## zinc-blende AlP in F-43m
DFT-r2SCAN results
hole Fröhlich coupling constant: 0.40
Frohlich parameter (electron): 0.27

## monoclinic Cr2 Ir3 Ru3 in Pm
DFT-r2SCAN results
3d-projected local density of states at the Fermi level per eV per chromium atom: 0.76
4d-projected local density of states at the Fermi level per eV per ruthenium atom: 0.68
5d-projected local density of states at the Fermi level per eV per iridium atom: 0.48

## SnGe3O8 in Immm, F on O's site, site 4j at 0.5 0 0.31
DFT-HSE06 results
remark: further charges may be stable
ε(1+/0) − Ev: 3.28 eV
Ec − ε(1+/0): 0.02 eV

## triclinic Cl8 Co2 K1 Pd1 in P1̄
r2SCAN+U+rVV10 results
minimum Co–Cl interatomic distance: 2.20 Å
minimum Pd–Cl interatomic distance: 2.34 Å
minimum K–Cl interatomic distance: 3.43 Å